DFT results

According to HSE06 hybrid DFT, AgNbF6 [P4_2/mcm] has a calculated smallest direct band-gap energy E_g,dir of 4.56 eV. According to r2SCAN+U+rVV10, PbInTiBr6 [P1] has a m_h* (∥ layers) of 2.7 m0, a hole DOS effective mass of 2.1 m0, a valence-band effective DOS at room temperature of 7.6e+19 per cm³, an energy offset ΔE to the next same-spin valence band of 0.64 eV and a magnitude of the VBM offset between spin channels of 0.48 eV. According to HSE06 hybrid DFT, NaAg3Ga20S32 [I-42m] has a magnetization M of 0.00 μB/atom. According to r2SCAN meta-GGA, Mg3PdGa [Pmmn] has an electronic density of states at the Fermi level N(E_F) of 0.33 per eV per atom.